Calculated properties

| formula | symmetry | system | functional | remark | result | observed |
|---|---|---|---|---|---|---|
| MgMoTeO₆ | P2₁2₁2 | Hᵢ | HSE06 | - | E(0/1+) - E_VBM 2.63 eV; E_CBM - E(0/1+) 1.56 eV | - |
| Mg₂RhBiO₆ | R3 | Ti_{Rh}, 1/4 substitution | PBEsol | - | DOS within ~0.4 eV of E_F 0.253 states/eV per atom | - |
| a-(Ta₂O₅)₀.₅₆(Nb₂O₅)₀.₄₄ | - | - | r2SCAN+rVV10 | a learned potential made the glass | mass density (ρ) 5.86 g/cc | - |
| Sc₃InO | Pm-3m | uniaxial [111] strain of +1.5% | LAK | - | cell volume per atom 18.4 Å3/atom | - |
| Fe₃Co₂Rh | P4/mmm | - | r2SCAN+rVV10 | - | maximum local moment m_max 3.38 Bohr magnetons; magnetization 2.27 T; magnitude of the spin polarisation of the Fermi-level density of states 49 %; min(E_non-FM) − E_FM 27 meV per magnetic atom | - |
| ZnMo₂O₄ | Fd-3m | - | r2SCAN+U | - | bulk modulus B 169 GPa | - |
| Nd₂AuZnSi₂ | P-6m2 | pressurized to 6 GPa | r²SCAN | - | magnetization M 1.21 μ_B/atom | - |
| HoNi₂Ge₂ | I4/mmm | - | r²SCAN | - | CIELAB lightness L* 69; CIELAB b* -2; CIELAB chroma C* 2 | - |
| LiIBr₂ | R-3m | - | SevenNet-l3i5 (machine-learned potential) | - | lowest optical-branch frequency at the BZ center (negative for an imaginary mode) 49.65 1/cm | - |
| Tl₂Bi₂US₆ | C2/m | - | r2SCAN+rVV10 | - | mean atoms-in-molecules (AIM) basin volume for Tl 31.4 Å3; mean atoms-in-molecules (AIM) basin volume for Bi 22.0 Å3; mean atoms-in-molecules (AIM) basin volume for U 19.8 Å3; mean atoms-in-molecules (AIM) basin volume for S 30.4 Å3 | - |
| Li4Ca2MgSi2N6 | C2/m | at 600 K | r²SCAN | - | lattice thermal conductivity κ_L of an individual 100 nm crystallite along the a axis 3.5 W/m·K; phonon thermal conductivity in the b direction inside one 100 nm grain 3.1 W/m·K; phonon thermal conductivity in the c direction inside one 100 nm grain 3.7 W/m·K | - |
| MgGaAs | C2 | (001)-oriented surface, 22.5 Å thick | HSE06 | - | conduction band minimum below the vacuum level 2.95 eV | - |
| Na4Tm3ScTe8 | R-3m | - | r2SCAN+rVV10 shifted to the HSE06 gap | 4f levels left out | theoretical energy difference ΔE (absorption onset minus band gap) 0.42 eV; direct optical absorption onset E_onset at 10 μm⁻¹ 2.75 eV; direct-transition absorption coefficient α(589 nm) 0.89 per μm; limiting efficiency of a 0.5-micrometre-thick solar cell based on the direct absorption spectrum 16.7 % | - |
| rutile CrO₂ | - | - | r2SCAN+D3 | - | E_f -2.21 eV atom⁻¹ | formation enthalpy -590 kJ/mol (298 K) |
| ZnWN₂ | P6₃/mmc | - | r2SCAN with spin–orbit coupling | The undoped crystal's own electrons and holes change the coefficient by 10 μV/K or more up to 10¹⁸ per cm³ at 600 K and up to 10¹⁹ at 900 K, and the second set's often at heavier doping and lower temperature too. Those values, of which some even have their sign reversed, hang on the gap, and on giving electrons and holes the same relaxation time. r2SCAN usually makes a gap too narrow. HSE06 gives these bands a gap of 0.95 eV | Seebeck coefficient along a at zero doping and T = 600 K -78 μV K⁻¹; Seebeck coefficient along a at zero doping and T = 900 K -66 μV K⁻¹; undoped c-axis Seebeck coefficient at 300 K -374 μV K⁻¹; undoped c-axis Seebeck coefficient at 600 K -245 μV K⁻¹; undoped c-axis Seebeck coefficient at 900 K -190 μV K⁻¹ | - |
| Ta₆W₅Mo | Immm | - | r²SCAN | - | mean ε2 over 800–2500 nm (interband only, no Drude term) 22 | - |